Simulation summary

We ran optPBE-vdW on WC-type ZrTe and found that its unit cell volume (2 atoms) is 49.30 Å³.
We ran PBE on NaMn2F6 (space group P-1) and found that its unit cell volume is 132.2 Å³ and its number of atoms in the cell is 9.
When intermetallic VW5Sn2 (space group No. 115) is calculated with PBEsol, the unit cell volume is 129.6 Å³ and the number of formula units Z is 1.
We ran PBEsol on Cd3Hg5S6Se2 (space group P3m1) and found that its unit cell volume (16 atoms) is 415.1 Å³.
When CuPt-ordered GaP0.5As0.5 (space group No. 160) is calculated with MACE-MPA-0 (machine-learned potential), the unit cell volume (hexagonal axes) is 266.5 Å³ and the number of atoms in the cell is 12.
When rocksalt ScN is calculated with CHGNet 0.3.0 (machine-learned potential), the unit cell volume (8 atoms) is 92.51 Å³.
When CdZn4O5 (cadmium zinc oxide) (space group No. 119) is calculated with r2SCAN0, the unit cell volume is 248.1 Å³ and the number of formula units Z is 2.
When Cr16SiB15 (space group No. 38) is calculated with PBEsol, the unit cell volume (64 atoms) is 536.3 Å³ and the volume per atom is 8.380 Å³.
When RbSrAs (rubidium strontium arsenide) (space group No. 129) is calculated with HSE06, the unit cell volume is 239.1 Å³, the number of formula units Z is 2 and the volume per atom is 39.84 Å³.
When Sr4Zr3SnO12 (space group P4/m) is calculated with rigid-ion Morse (force field), the unit cell volume is 278.8 Å³ and the number of atoms in the cell is 20.
When Sn5S4Te (space group No. 12) is calculated with r2SCAN, the unit cell volume is 523.7 Å³, the number of formula units Z is 2 and the volume per atom is 26.19 Å³.
When rock-salt ScAs (space group Fm-3m) is calculated with r2SCAN, the unit cell volume is 164.8 Å³ and the number of atoms in the cell is 8.
When Ta2AlC MAX phase is calculated with PBE, the unit cell volume is 115.7 Å³ and the number of formula units Z is 2.
When SrCaBiBr (strontium calcium bismuth bromide) (space group No. 160) is calculated with mBEEF, the unit cell volume (hexagonal axes) is 437.6 Å³, the number of atoms in the cell is 12 and the volume per atom is 36.47 Å³.
When andalusite (Al2SiO5) is calculated with r2SCAN, the unit cell volume (Z = 4) is 342.0 Å³ and the volume per atom is 10.69 Å³.
When Pb2HfS4 (lead hafnium sulfide) (space group No. 55) is calculated with r2SCAN+rVV10, the unit cell volume (14 atoms) is 342.4 Å³ and the volume per atom is 24.46 Å³.
When intermetallic Ca4Zn (space group No. 139) is calculated with r2SCAN, the unit cell volume is 352.4 Å³ and the number of formula units Z is 2.
When cubic K2SiF6 (space group No. 225) is calculated with PBEsol, the unit cell volume (Z = 4) is 526.0 Å³.
We ran PBEsol on BaPbSn2O6 (barium lead tin oxide) (space group No. 123) and found that its unit cell volume (10 atoms) is 137.8 Å³.
When Dy2CdO4 (dysprosium cadmium oxide) (space group No. 227) is calculated with r2SCAN, the unit cell volume is 864.1 Å³ and the number of atoms in the cell is 56.
We ran PET-OMAD-S+D3(BJ) (machine-learned potential) on In2SeS (space group No. 160) and found that its unit cell volume (hexagonal axes) is 311.2 Å³, its number of formula units Z is 3 and its volume per atom is 25.93 Å³.
We ran r2SCAN on BeTiN2 (beryllium titanium nitride) (space group No. 186) and found that its unit cell volume (Z = 2) is 70.96 Å³ and its volume per atom is 8.870 Å³.
We ran MS0 on Li3AgBr2 (space group I4/mmm) and found that its unit cell volume (12 atoms) is 247.0 Å³.
When CsRb4Br5 (space group I4/mmm) is calculated with r2SCAN+rVV10, the unit cell volume is 833.8 Å³, the number of atoms in the cell is 20 and the volume per atom is 41.69 Å³.
We ran PBEsol on SbGa2AlP4 (space group No. 115) and found that its unit cell volume is 178.8 Å³ and its number of formula units Z is 1.
We ran r2SCAN+rVV10 on tausonite (SrTiO3) and found that its unit cell volume is 59.20 Å³, its number of atoms in the cell is 5 and its volume per atom is 11.84 Å³.
When TaW2N3 (space group P31m) is calculated with r2SCAN, the unit cell volume (Z = 2) is 145.7 Å³.
We ran PBEsol on HgZn2S2Te (space group Imm2) and found that its unit cell volume is 285.4 Å³, its number of formula units Z is 2 and its volume per atom is 23.79 Å³.
When SrBaBr2 (space group R-3m) is calculated with r2SCAN-L, the unit cell volume (hexagonal axes) is 560.8 Å³ and the number of formula units Z is 3.
We ran r2SCAN on Sm2RhAg (space group Fm-3m) and found that its unit cell volume is 365.9 Å³ and its number of formula units Z is 4.
We ran LDA on Zn4SSe2Te (space group No. 38) and found that its unit cell volume is 357.7 Å³, its number of atoms in the cell is 16 and its volume per atom is 22.36 Å³.
When Sb8Te3 (space group No. 166) is calculated with r2SCAN+D4, the unit cell volume (hexagonal axes, 33 atoms) is 1049 Å³.